Computed values

| Crystal | Symmetry | Functional | Result |
|---|---|---|---|
| strontium silver fluoride SrAgF4 | C2/m | r2SCAN meta-GGA | average self-force constant of Ag 217 N/m; average self-force constant of Sr 127 N/m; average self-force constant of F 86 N/m |
| C12H12CdCl2N2O2 | P-1 | r²SCAN+rVV10 | average self-force constant of N 600 N/m; average self-force constant of H 231 N/m; average self-force constant of Cd 90 N/m; average self-force constant of C 801 N/m; average self-force constant of O 460 N/m; average self-force constant of Cl 61 N/m |
| gallium tantalum oxide GaTaO4 | Cmmm | r2SCAN meta-GGA | average self-force constant of Ga 237 N/m; average self-force constant of Ta 487 N/m; average self-force constant of O 239 N/m |
| silver chromium fluoride Ag3CrF7 | Cm | r²SCAN+U | average self-force constant of Ag 82 N/m; average self-force constant of Cr 431 N/m; average self-force constant of F 97 N/m |
| BiSbTe3 | R3m | r²SCAN+rVV10 | average self-force constant of Bi 72 N/m; average self-force constant of Sb 65 N/m; average self-force constant of Te 66 N/m |
| barium selenide Ba2Se3 | Cmc21 | r²SCAN+rVV10 | average self-force constant of Ba 65 N/m; average self-force constant of Se 71 N/m |